{"compound": "K2LaNb6Cl18", "space_group": "R-3, #148", "method": "DFT-r2SCAN", "field gradient Vzz (K) [×10²¹ V/m²]": 0.188, "field gradient's asymmetry (K)": 0.00, "quadrupole coupling size (K) [MHz]": 0.275, "highest NQR line (K) [MHz]": 0.137, "field gradient Vzz (La) [×10²¹ V/m²]": -0.086, "field gradient's asymmetry (La)": 0.00}
{"compound": "Hf2MoSiC4", "space_group": "P3m1", "system": "+2.25% uniaxial strain along [1-100]", "method": "DFT-PBEsol", "density of states within about 0.2 eV of the Fermi level [states/eV per atom]": 0.286, "uniaxial stress, positive in tension [GPa]": 4.219}
{"compound": "A15 V3Al", "system": "+0.5% (001) biaxial strain", "method": "BEEF-vdW", "volume [Å³ per atom]": 13.9}
{"compound": "Rb3Sr2UO6", "space_group": "C2/m, #12", "system": "temperature: 300 K", "method": "r2SCAN+U", "lattice thermal conductivity (a) [W/(m K)]": 3.4, "lattice thermal conductivity (b) [W/(m K)]": 3.0, "lattice thermal conductivity (c) [W/(m K)]": 2.6}